PET-OMAD-S (machine-learned potential) run on RhIr2Mg6 (P-3m1) finished: unit cell volume = 146.4 Å³, number of formula units Z = 1
r2SCAN+D3(BJ) run on C2H10N2Se5 (P21212) finished: unit cell volume = 559.1 Å³, number of formula units Z = 2, volume per atom = 14.71 Å³
PET-MAD-S 1.6+D3(BJ) (machine-learned potential) run on InGaAs2 (Amm2) finished: unit cell volume (32 atoms) = 804.2 Å³
PBE run on Sn2AsSe (P4/mmm) finished: unit cell volume (4 atoms) = 104.4 Å³, volume per atom = 26.11 Å³
HSE06 run on TiNbMoZn (P4mm) finished: unit cell volume (4 atoms) = 64.11 Å³
r2SCAN+D3(BJ) run on Zn4Se2STe (Pm) finished: unit cell volume = 181.8 Å³, number of formula units Z = 1
PBEsol run on TlSmS2 (R-3m) finished: unit cell volume (hexagonal axes, 12 atoms) = 311.4 Å³, volume per atom = 25.95 Å³
PBEsol run on CrMnY2O6 (P-6m2) finished: unit cell volume = 122.4 Å³, number of formula units Z = 1
HSEsol run on AlAuSiO4 (I-4) finished: unit cell volume (14 atoms) = 186.9 Å³
HSE06 run on NbC (Immm) finished: unit cell volume (Z = 2) = 44.12 Å³
r2SCAN run on FeZn5V2 (C222) (remark: doubtful: two programs disagree under PBEsol) finished: unit cell volume (16 atoms) = 214.7 Å³
r2SCAN+rVV10 run on Na2Cs3I5 (Immm) finished: unit cell volume = 870.4 Å³, number of formula units Z = 2
r2SCAN+rVV10 run on Cd14GeSe16 (I-42m) finished: unit cell volume (Z = 2) = 1745 Å³, volume per atom = 28.14 Å³
PBEsol run on GeS2 (P4_2/mnm) finished: unit cell volume (Z = 2) = 116.9 Å³
PBE run on NiPtGe2 (Pmc2_1) finished: unit cell volume = 122.0 Å³, number of atoms in the cell = 8
optPBE-vdW run on AgNi3C (Pm-3m) finished: unit cell volume (5 atoms) = 57.21 Å³